First-principles data

Crystal & Symmetry & Functional & Bulk modulus B [GPa] \\
\hline
rhombohedral GaIrFe6 & R-3m & r2SCAN & 180 \\